{"compound": "Nb2Ni (011) surface", "space_group": "Fmmm", "system": "NSP calculation", "method": "r2SCAN", "γ_surf [J/m2]": 2.57}
{"compound": "Au3Ag2In2 (100) surface", "space_group": "C2/m", "system": "11.8 Å thick film", "method": "PBEsol", "γ_surf [J/m2]": 0.75}
{"compound": "Ba7SnBi2O2 (101) surface", "space_group": "I4/mmm", "system": "a half layer of Ba termination above BaO", "method": "r²SCAN+rVV10", "γ_surf [J/m2]": 0.68}
{"compound": "P2O3F4 (pyrophosphoryl fluoride)", "space_group": "Cmcm", "system": "(001) surface plane", "method": "r²SCAN+rVV10", "γ_surf [J/m2]": 0.07}
{"compound": "SrAu3In3 (121) surface", "space_group": "Pmmn", "method": "r2SCAN", "γ_surf [J/m2]": 0.68}
{"compound": "Sm3Ni3Sb4", "space_group": "I-43d", "system": "(110) surface, another cut, no spin", "method": "r2SCAN", "γ_surf [J/m2]": 1.15}
{"compound": "Na7Cd2", "space_group": "P-3m1", "system": "(0001) surface", "method": "r²SCAN+rVV10", "remark": "perhaps lowered by a distortion", "γ_surf [J/m2]": 0.32}
{"compound": "SrGa2B2O7", "space_group": "Cmcm", "system": "(112) surface", "method": "r2SCAN", "γ_surf [J/m2]": 1.02}
{"compound": "VPd2 (001) surface", "space_group": "Pnma", "method": "r2SCAN", "γ_surf [J/m2]": 1.97}
{"compound": "Ti5Ru (110) surface", "space_group": "P4/mmm", "system": "6.4 Å thick film", "method": "SevenNet-0 (machine-learned potential)", "γ_surf [J/m2]": 1.65}
{"compound": "Cu3ZnMnS5 (01-18) surface", "space_group": "R3m", "method": "r2SCAN", "γ_surf [J/m2]": 0.56}
{"compound": "SrNi4B (0001) surface", "space_group": "P6/mmm", "system": "NSP calculation", "method": "r2SCAN", "γ_surf [J/m2]": 1.66}
{"compound": "BaGeAs2 (110) surface", "space_group": "I-42d", "system": "7.9 Å thick film", "method": "r2SCAN", "γ_surf [J/m2]": 0.43}
{"compound": "Ga2S3", "space_group": "R-3c", "system": "(21-31) surface", "method": "r2SCAN", "remark": "perhaps lowered by a distortion", "γ_surf [J/m2]": 0.21}
{"compound": "LiWN2 (10-14) surface", "space_group": "P63/mmc", "method": "r2SCAN", "γ_surf [J/m2]": 1.11}
{"compound": "NiGaCr4S8 (110) surface", "space_group": "F-43m", "system": "S (out of CrS2) termination above CrS (out of CrS2), NiGaCr2S4 and CrS2", "method": "r2SCAN", "γ_surf [J/m2]": 0.93}